Computed values

cubic NaF(100)/orthorhombic GeAsSe(001) stack | r²SCAN+rVV10 with HSE06 band edges | CBM of NaF relative to GeAsSe 4.02 eV
zinc-blende BeTe(110)/cubic InP(110) stack | r²SCAN+rVV10 (remark: this method missed its lab check) | CBM of BeTe relative to InP 1.10 eV
cubic Na₂Se(111)/perovskite KMgH₃(100) stack | r²SCAN+rVV10 with HSE06 band edges | CBM of Na₂Se relative to KMgH₃ -0.40 eV
tetragonal ZnSnAs₂(100)/orthorhombic LaAsTe(001) stack | r²SCAN+rVV10 with HSE06 band edges | CBM of ZnSnAs₂ relative to LaAsTe 0.37 eV
R3m Sb2TeSe2(0001) on Pn-3m Cu2O(111) | r²SCAN+rVV10 with HSE06 band edges | CBM of Sb₂TeSe₂ relative to Cu₂O -1.21 eV
I-42d CuAlTe2(110) on Pnma SnS(100) | r²SCAN+rVV10 with HSE06 band edges | CBM of CuAlTe₂ relative to SnS 0.71 eV